DFT results

Calculations on monoclinic Pt5Ge2 (space group C2/c, No. 15) with r2SCAN yield a L* of 80, a CIELAB a* (+ red, − green) of 1, a b* of 4 and a chroma C* of 4. Calculations on tetragonal K2TlBi2F10 (space group P4/mbm, No. 127) with HSE06 yield a calculated VBM–CBM gap of 2.39 eV. With r2SCAN + SOC, we obtain for holes in CuNbO3 (space group P21/c) (remark: The undoped crystal's own electrons and holes change the coefficient by 10 μV/K or more up to 10¹⁸ per cm³ at 600 K and up to 10²⁰ at 900 K, and the second set's often at heavier doping and lower temperature too. Those values, of which some even have their sign reversed, hang on the gap, and on giving electrons and holes the same relaxation time. r2SCAN usually makes a gap too narrow. HSE06 gives these bands a gap of 1.80 eV) a S (300 K, doping 1e+18 cm⁻³) of 729 μV K⁻¹, a S (300 K, doping 1e+19 cm⁻³) of 530 μV K⁻¹, a S (300 K, doping 1e+20 cm⁻³) of 333 μV K⁻¹ and a S (300 K, doping 1e+21 cm⁻³) of 145 μV K⁻¹. With r2SCAN, we obtain for SiTaOxNy glass (Si:Ta = 80:20, O:N = 90:10) (remark: a learned potential made the glass) a per-atom formation energy of -2.688 eV atom⁻¹. With r2SCAN, we obtain for rhombohedral BaNb(BO3)2 (space group R-3, No. 148) a Weiss temperature of -4.2 K. With r2SCAN, we obtain for orthorhombic ScPd2Si2 (space group Cmc2_1, No. 36) a L* of 75, a CIELAB a* (+ red, − green) of 1, a b* of 6 and a chroma C* of 6. With r2SCAN+rVV10, we obtain for the PbSe(110) (Fm-3m)/Si3Ge(112) (P-4m2) [diamond structure (110)] interface an interface separation energy of 1.25 J/m^2, a shortest nearest-neighbour distance across the interface of 2.32 angstrom and an interfacial dipole energy of -0.70 eV. With r2SCAN with HSE06 band edges, we obtain for a N-on-O substitution in rhombohedral Ba2SrTeO6 (space group R-3, No. 148) (remark: further charges may be stable) a (2+/3+) level's depth below the conduction band minimum of 5.11 eV.